1. MgRuSn2O6 (space group #12): r2SCAN (remark: doubtful: it relaxed to a cell whose proportions differ from the given one's by over 8%) minimum optical phonon frequency ω_min at the Γ point (imaginary modes negative) -107.2 1/cm